First-principles data

r²SCAN run on Ga2SiS (I-42d, #122) (remark: signs depend on the cell's orientation) finished: ions' part of the Pockels coefficient (r63) = 0.35 pm/V, ions' part of the Pockels coefficient (r41) = -0.01 pm/V
r²SCAN and r²SCAN+rVV10 run on AuInSe2 (I-42m) (remark: signs depend on the cell's orientation) finished: ions' part of the Pockels coefficient (r41) = 0.77 pm/V, ions' part of the Pockels coefficient (r63) = -0.30 pm/V
r²SCAN run on SrGa4O7 (Pmn21) (remark: signs depend on the cell's orientation) finished: ions' part of the Pockels coefficient (r13) = 1.72 pm/V, ions' part of the Pockels coefficient (r33) = 1.77 pm/V, ions' part of the Pockels coefficient (r51) = 1.11 pm/V, ions' part of the Pockels coefficient (r23) = 1.01 pm/V, ions' part of the Pockels coefficient (r42) = 0.31 pm/V
r²SCAN and r²SCAN+rVV10 run on Mg3CdTe4 (P-4m2) (remark: signs depend on the cell's orientation) finished: ions' part of the Pockels coefficient (r51) = 0.12 pm/V, ions' part of the Pockels coefficient (r13) = 0.08 pm/V
r²SCAN run on Ag2CdSiSeS3 (Cm) (remark: signs depend on the cell's orientation) finished: ions' part of the Pockels coefficient (r42) = 2.02 pm/V, ions' part of the Pockels coefficient (r51) = -1.35 pm/V, ions' part of the Pockels coefficient (r13) = -1.09 pm/V, ions' part of the Pockels coefficient (r23) = 1.07 pm/V, ions' part of the Pockels coefficient (r11) = -0.13 pm/V, ions' part of the Pockels coefficient (r31) = 0.14 pm/V
r²SCAN run on La2O2(SeO3) (Pc) (remark: signs depend on the cell's orientation) finished: ions' part of the Pockels coefficient (r31) = 2.05 pm/V, ions' part of the Pockels coefficient (r11) = 1.57 pm/V, ions' part of the Pockels coefficient (r33) = 0.86 pm/V, ions' part of the Pockels coefficient (r13) = 0.55 pm/V, ions' part of the Pockels coefficient (r51) = 0.33 pm/V, ions' part of the Pockels coefficient (r53) = 0.25 pm/V
r²SCAN run on Ca3Ga4O9 (Cmm2, #35) (remark: signs depend on the cell's orientation) finished: ions' part of the Pockels coefficient (r33) = -0.79 pm/V, ions' part of the Pockels coefficient (r51) = 0.56 pm/V, ions' part of the Pockels coefficient (r13) = -0.45 pm/V, ions' part of the Pockels coefficient (r23) = -0.27 pm/V, ions' part of the Pockels coefficient (r42) = -0.24 pm/V
r²SCAN run on 27R-SiC (R3m) (remark: signs depend on the cell's orientation) finished: ions' part of the Pockels coefficient (r51) = -0.25 pm/V, ions' part of the Pockels coefficient (r13) = -0.28 pm/V, ions' part of the Pockels coefficient (r33) = 0.71 pm/V, ions' part of the Pockels coefficient (r22) = 0.04 pm/V
r²SCAN and r²SCAN+rVV10 run on Ga2SiTe (I-42d, #122) (remark: signs depend on the cell's orientation) finished: ions' part of the Pockels coefficient (r41) = -0.25 pm/V, ions' part of the Pockels coefficient (r63) = -0.18 pm/V
r²SCAN run on Mg2AsN3 (Cmc21) (remark: signs depend on the cell's orientation) finished: ions' part of the Pockels coefficient (r33) = 1.82 pm/V, ions' part of the Pockels coefficient (r51) = -0.36 pm/V, ions' part of the Pockels coefficient (r42) = -0.23 pm/V, ions' part of the Pockels coefficient (r13) = -0.40 pm/V, ions' part of the Pockels coefficient (r23) = -0.38 pm/V
r²SCAN and r²SCAN+rVV10 run on Ag3NbS4 (P-43m) (remark: signs depend on the cell's orientation) finished: ions' part of the Pockels coefficient (r41) = -0.16 pm/V
r²SCAN run on KNaTeO3·3H2O (P31c, #159) (remark: signs depend on the cell's orientation) finished: ions' part of the Pockels coefficient (r13) = 0.97 pm/V, ions' part of the Pockels coefficient (r33) = 0.47 pm/V, ions' part of the Pockels coefficient (r51) = 0.78 pm/V, ions' part of the Pockels coefficient (r11) = -0.02 pm/V
r²SCAN and r²SCAN+rVV10 run on Cd4Se3S (Pmn21, #31) (remark: signs depend on the cell's orientation) finished: ions' part of the Pockels coefficient (r33) = 1.09 pm/V, ions' part of the Pockels coefficient (r23) = -0.55 pm/V, ions' part of the Pockels coefficient (r13) = -0.53 pm/V, ions' part of the Pockels coefficient (r51) = -0.50 pm/V, ions' part of the Pockels coefficient (r42) = -0.49 pm/V
r²SCAN and r²SCAN+rVV10 run on Sr4SnS5 (I4, #79) (remark: signs depend on the cell's orientation) finished: ions' part of the Pockels coefficient (r33) = -9.68 pm/V, ions' part of the Pockels coefficient (r51) = -1.67 pm/V, ions' part of the Pockels coefficient (r13) = -0.43 pm/V, ions' part of the Pockels coefficient (r41) = 0.43 pm/V
r²SCAN and r²SCAN+rVV10 run on Sr2ZnSbP (Cmc21, #36) (remark: signs depend on the cell's orientation) finished: ions' part of the Pockels coefficient (r51) = -0.33 pm/V, ions' part of the Pockels coefficient (r42) = 0.31 pm/V, ions' part of the Pockels coefficient (r13) = 0.03 pm/V, ions' part of the Pockels coefficient (r33) = -0.28 pm/V, ions' part of the Pockels coefficient (r23) = -0.40 pm/V
r²SCAN and r²SCAN+rVV10 run on Al2SnTe (I-42d, #122) (remark: signs depend on the cell's orientation) finished: ions' part of the Pockels coefficient (r63) = 0.03 pm/V, ions' part of the Pockels coefficient (r41) = -0.20 pm/V
r²SCAN run on SrZn2WN4 (I-42m) (remark: signs depend on the cell's orientation) finished: ions' part of the Pockels coefficient (r63) = 2.44 pm/V, ions' part of the Pockels coefficient (r41) = 0.61 pm/V
r²SCAN run on Lu3TaO7 (C2221, #20) (remark: signs depend on the cell's orientation) finished: ions' part of the Pockels coefficient (r41) = 0.72 pm/V, ions' part of the Pockels coefficient (r63) = -0.73 pm/V, ions' part of the Pockels coefficient (r52) = 0.02 pm/V
r²SCAN and r²SCAN+rVV10 run on CdZn4Te5 (P3m1, #156) (remark: signs depend on the cell's orientation) finished: ions' part of the Pockels coefficient (r33) = -0.30 pm/V, ions' part of the Pockels coefficient (r13) = 0.29 pm/V, ions' part of the Pockels coefficient (r51) = 0.29 pm/V, ions' part of the Pockels coefficient (r22) = -0.07 pm/V
r²SCAN run on Ga2SiSe (I-42d, #122) (remark: signs depend on the cell's orientation) finished: ions' part of the Pockels coefficient (r63) = 0.06 pm/V, ions' part of the Pockels coefficient (r41) = -0.21 pm/V
r²SCAN run on BaZn2Ti2O7 (Imm2, #44) (remark: signs depend on the cell's orientation) finished: ions' part of the Pockels coefficient (r51) = 11.2 pm/V, ions' part of the Pockels coefficient (r42) = 5.00 pm/V, ions' part of the Pockels coefficient (r23) = 2.53 pm/V, ions' part of the Pockels coefficient (r13) = 2.61 pm/V, ions' part of the Pockels coefficient (r33) = 0.15 pm/V
r²SCAN and r²SCAN+rVV10 run on BiIn3S4 (Cc, #9) (remark: signs depend on the cell's orientation) finished: ions' part of the Pockels coefficient (r33) = -3.82 pm/V, ions' part of the Pockels coefficient (r11) = -1.96 pm/V, ions' part of the Pockels coefficient (r21) = 3.94 pm/V, ions' part of the Pockels coefficient (r13) = -3.19 pm/V, ions' part of the Pockels coefficient (r62) = 3.58 pm/V, ions' part of the Pockels coefficient (r23) = -4.71 pm/V